First-principles data

LiLa5Si4ON10 [P1, #1] / r²SCAN / volume of the unit cell (21 atoms) 287.7 Å³
YMgCu [Pnma, #62] / r²SCAN / cell volume V (Z = 4) 253.2 Å³ / volume per atom 21.10 Å³